When Be at the Ga position complexed with a Ga vacancy in β-Ga2O3 is calculated with PBE0 (remark: Be_Ga–v_Ga can rearrange into a lower defect; the host may rearrange around v_Ga(-2); v_Ga can rearrange into a lower defect), the E_bind (Be_Ga[-1] + V_Ga[-2] → (Be_Ga-V_Ga)[-3], positive = bound) is -0.44 eV.